- Ba2Pt3PdGe4 (space group #115), neutral germanium vacancy (site 3 of 3), 30-atom cell, from the pure elements: HSE (remark: doubtful: it includes the strain energy of another functional's geometry) E_f 0.98 eV
- Zr2Rh2In (space group #127), neutral antisite indium on the rhodium sublattice, 30-atom cell, from the pure elements: BEEF-vdW (remark: doubtful: it includes the strain energy of another functional's geometry) E_f 1.75 eV
- LaCo2BP (space group #107), neutral cobalt vacancy, 25-atom cell, from the pure elements: r²SCAN+rVV10 E_f 1.98 eV
- MgRh2Ni (space group #119), neutral rhodium vacancy (site 2 of 2), 32-atom cell, from the pure elements: MACE-MPA-0 (machine-learned potential) E_f 1.28 eV
- TiNbW2N4 (space group #38), neutral tungsten vacancy (site 2 of 2), 24-atom cell, from the pure elements: WC (remark: doubtful: it includes the strain energy of another functional's geometry) E_f 0.87 eV
- NbV2Ga2 (space group #127), neutral gallium vacancy, 30-atom cell, from the pure elements: SOGGA11 (remark: doubtful: it includes the strain energy of another functional's geometry) E_f 2.17 eV
- BaYAgSSe2 (space group #63), neutral antisite yttrium on the barium sublattice, 36-atom cell, from the pure elements: optPBE-vdW (remark: doubtful: it includes the strain energy of another functional's geometry) E_f 2.10 eV
- Ge(SO4)2 (space group #15), neutral sulfur vacancy, S-rich: r²SCAN+rVV10 E_f 7.35 eV